First-principles data

## La2ZnMnO6 (P2_1/c, monoclinic)
r²SCAN+U results
energy above hull: 0.0 meV/atom
density: 6.92 g/cm³

## Li2BaSnSe4 (I-42m, tetragonal)
r²SCAN+rVV10 results
energy above hull: 0.0 meV/atom
cohesive energy: 3.83 eV/atom
density: 4.54 g/cm³
formation energy with spin-orbit coupling: -1.364 eV/atom

## Sc(NO3)2(OH)·3H2O (P-1)
r²SCAN+rVV10 results
energy above hull: 0.0 meV/atom
cohesive energy: 4.13 eV/atom
density: 2.11 g/cm³
expt.: density = 1.889 g/cm³ (triclinic)

## PtScF6 (P-1)
DFT (r2SCAN) results
energy above hull: 81 meV/atom
cohesive energy: 4.61 eV/atom
density: 5.31 g/cm³
formation energy with spin-orbit coupling: -2.752 eV/atom